Computed values

| formula | space group | method | total spin moment [μB per formula unit] |
|---|---|---|---|
| AgCl6Cs2Y | Fm-3m | r2SCAN+rVV10 | 0.00 |